Calculated properties

Crystal & Space group & System & Method & Remark & Result \\
\hline
ordered Ga$_{0.5}$Al$_{0.5}$N & I-42d & holes in the valence band & HSE06 with spin–orbit coupling & - & thermopower S with 1e+18 carriers/cm³ at 300 K 668 uV/K; thermopower S with 1e+19 carriers/cm³ at 300 K 470 uV/K; thermopower S with 1e+20 carriers/cm³ at 300 K 278 uV/K; thermopower S with 1e+21 carriers/cm³ at 300 K 112 uV/K \\
telluronevskite (Bi$_3$TeSe$_2$) & - & - & r2SCAN+rVV10 & - & K$_0$ 34 GPa \\
Mg$_3$CaGeN$_4$ & Cm & vacancy on the Ca sublattice & r2SCAN with HSE06 band edges & - & 300 K emission peak width (FWHM) for capture of a CBM electron by the -1 charge state 0.42 eV \\
Ca$_2$ScTaO$_6$ & P2$_1$/m, No. 11 & - & r2SCAN shifted to the HSE06 gap & - & photon energy at which the direct absorption coefficient reaches 1 μm⁻¹ 5.12 eV; calculated absorption threshold measured from the band-gap energy 0.11 eV; photon energy at which the direct absorption coefficient reaches 10 μm⁻¹ 5.58 eV; direct absorption coefficient at 589 nm 0.00 per μm; photovoltaic efficiency limit of a 0.5 μm film from direct optical transitions 0.0 % \\
NbAlSr$_4$O$_8$ & P2$_1$/c & - & HSE06 hybrid DFT & - & calculated direct gap E$_g$^dir 4.59 eV \\
C$_7$H$_{10}$N$_6$O$_8$ & C2/c & - & r2SCAN+rVV10 & - & minimum hydrogen–nitrogen bond distance d$_{min}$ 1.02 Å; minimum hydrogen–oxygen bond distance d$_{min}$ 1.02 Å; minimum carbon–oxygen bond distance d$_{min}$ 1.22 Å; minimum carbon–nitrogen bond distance d$_{min}$ 1.30 Å \\
P & P-3m1 & - & HSE06 with spin–orbit coupling & - & Seebeck tensor component S$_{aa}$ at 600 K without doping -747 uV/K; Seebeck tensor component S$_{aa}$ at 900 K without doping -548 uV/K; undoped thermopower at 600 K with ∇T along c 479 uV/K; undoped thermopower at 900 K with ∇T along c 350 uV/K \\
I41/amd MoB(001) on P42/mnm ZnF2(100) & - & - & r2SCAN+rVV10 & this method failed a lab check: work of separation & work per unit area to separate the interface into two free surfaces 1.12 J/m2 \\
Fr2PtH2 & I4/mmm & - & DFT (PBEsol) & - & calculated bandgap energy 1.23 eV \\
MoSeS & P-3m1 & vacancy on the Se sublattice, defect formation energy minimized over growth conditions & r2SCAN+rVV10 with HSE06 band edges & - & formation energy in the 0 charge state with the Fermi level at the valence band maximum 1.67 eV; formation energy in the -1 charge state with the Fermi level at the valence band maximum 2.49 eV; formation energy in the -2 charge state with the Fermi level at the valence band maximum 3.94 eV \\
Hf7TiO16 & P-1 & electrons & HSE06 hybrid DFT & The electrons are so heavy that they may hop rather than move in bands, which the calculation assumes & maximum power factor divided by relaxation time at 300 K 1.4 ×10¹⁰ W/(m K² s); maximum power factor divided by relaxation time at 600 K 1.3 ×10¹⁰ W/(m K² s); maximum power factor divided by relaxation time at 900 K 1.2 ×10¹⁰ W/(m K² s) \\
Ta4CoC2 & Cmcm & (001) surface, no spin & r2SCAN meta-GGA & - & surface energy γ 3.09 J/m2 \\
ZrSc$_2$Y & Amm2 & - & r2SCAN meta-GGA & - & Im ε$_{inter}$ at ħω = 0.5 eV 41; Im ε$_{inter}$ at ħω = 0.75 eV 35; Im ε$_{inter}$ at ħω = 1 eV 30; Im ε$_{inter}$ at ħω = 1.25 eV 25; Im ε$_{inter}$ at ħω = 1.5 eV 25; Im ε$_{inter}$ at ħω = 2 eV 26 \\
TaScNiMgO$_6$ & R3 & - & r2SCAN+U & - & magnetic moment per atom 0.00 Bohr magnetons per atom \\
CaK$_2$I$_2$Br$_2$ & Cm & - & evGW@r2SCAN & - & calculated bandgap energy 6.54 eV \\
ZnVLa$_2$N & P4/mmm & - & r2SCAN meta-GGA & - & unscreened Drude ħω_p 2.93 eV; minimum principal-axis bare plasma energy ħω_p,min 2.85 eV; lowest plasmon frequency 11.98 eV; solar absorptance of an opaque sample 45 %; luminous transmittance of a 10 nm thick film 24 %; spectral width of the hyperbolic regime 0.00 eV \\
UMg$_2$K$_3$S$_6$ & C2/m & - & r2SCAN meta-GGA & - & sulfur 3p band centre (filled states only, valence band top at zero) -1.83 eV \\
Li3NbO4 & P2/c & O vacancy, site 4g at 0.26 0.14 0.02 & r2SCAN with HSE06 band edges & - & unpaired electron count at charge +2 0.00; unpaired electron count at charge +1 1; unpaired electron count at charge 0 0.00 \\
La8Rh5Au & I-4 & - & r2SCAN meta-GGA & - & resistivity–mean free path product along the worst axis 95.2 ×10⁻¹⁶ Ω m² \\
SnNi$_5$Mg & P4/mmm & - & DFT (PBEsol) & - & electronic density of states near the Fermi level (within about 0.2 eV) 1.224 states/eV per atom; Voigt–Reuss–Hill shear modulus 43.82 GPa; VRH Young's modulus 119.5 GPa; elastic tensor component C$_{11}$ 162.3 GPa; elastic tensor component C$_{12}$ 146.1 GPa; elastic tensor component C$_{13}$ 121.4 GPa \\
Cu2Ti3Sb(PO4)6 & R3 & 121Sb Mössbauer spectrum & r2SCAN meta-GGA & - & Sb IS vs. InSb 9.42 mm/s; electric quadrupole interaction parameter eQV_zz for antimony -0.14 mm/s; EFG tensor eigenvalue V$_{zz}$ for Sb 0.31 ×10²¹ V/m²; η$_Q$(Sb) 0.00 \\
RhTiSc & P4/nmm & - & DFT (PBEsol) & without LO-TO splitting & highest phonon wavenumber at q = 0 (without LO–TO splitting) 309 cm-1 \\
monolayer AlOCl stacked on monolayer MoS$_2$ & - & - & r2SCAN+rVV10 & - & E$_b$ 13.2 meV/Å²; interlayer distance 3.38 Å; interface dipole barrier -0.0808 eV \\
Ni2SiO4 & Pnma & - & r2SCAN+U & - & F$_{vib}$ including zero-point energy at 50 K 81 meV atom⁻¹; F$_{vib}$ including zero-point energy at 100 K 80 meV atom⁻¹; F$_{vib}$ including zero-point energy at 200 K 74 meV atom⁻¹; F$_{vib}$ including zero-point energy at 298 K 61 meV atom⁻¹; F$_{vib}$ including zero-point energy at 600 K -11 meV atom⁻¹; F$_{vib}$ including zero-point energy at 1000 K -160 meV atom⁻¹ \\